Computed values

Calculations on Ca(H2PO4)2·H2O (space group P-1) with HSE06+D3 yield a net magnetic moment μ of 0.00 μB/atom.
With r²SCAN+rVV10, we obtain for Cd3Se4 (space group C222) a net magnetic moment μ of 0.00 μB/atom.
With r2SCAN, we obtain for Si2C6H18S (space group C2/c) a net magnetic moment μ of 0.00 μB/atom.
Calculations on AlSiO3 (space group P-31m) with PBE0 yield a net magnetic moment μ of 0.00 μB/atom.
With r2SCAN, we obtain for Zr2VPdN (space group P4/mmm) a net magnetic moment μ of 0.00 μB/atom.
With r2SCAN, we obtain for IrPtBe4 (space group F222) a net magnetic moment μ of 0.00 μB/atom.
Calculations on LiCr(CO3)(SO4) (space group P21) with r²SCAN+U yield a net magnetic moment μ of 0.00 μB/atom.
With r2SCAN, we obtain for YRhNpO6 (space group P-31c) a net magnetic moment μ of 0.11 μB/atom.